DFT results

DFT-r2SCAN run on InCo6La12 [Im-3, no. 204] (remark: the magnetic order is undecided) finished: net spin moment = 0.04 μB/atom
r2SCAN+rVV10 run on TaCdAsO6 [P312, no. 149] finished: calculated VBM–CBM gap = 2.66 eV
DFT-HSE06 run on Nb2K3Cl15 [C2, no. 5] finished: calculated lowest direct bandgap = 2.99 eV
DFT-PBEsol run on HfBF [P-3m1, no. 164] finished: density = 9.09 g cm⁻³, total DOS at the Fermi energy = 0.16 per eV per atom